Within r2SCAN, Y2PtTl (space group P21/m) is found to have a density of 9.64 g/cm³, an energy above competing phases of 21 meV/atom, a cohesive energy of 4.91 eV/atom and a states at Fermi level of 0.48 per eV per atom.
Within r2SCAN+U, wolframite-type iron(III) vanadate (space group P2/c) is found to have a density of 4.76 g/cm³ and an energy above competing phases of 31 meV/atom. Experiment gives FeVO4 (P-1) a density of 3.6 g/cm³.
Within r2SCAN+U+rVV10, Mn2Rb3F9 (space group Cm) is found to have a density of 3.96 g/cm³ and an energy above competing phases of 64 meV/atom.
Rb2CrF6 (space group P-3m1) was studied in r2SCAN+rVV10, where its density equals 4.12 g/cm³ and its cohesive energy equals 4.27 eV/atom.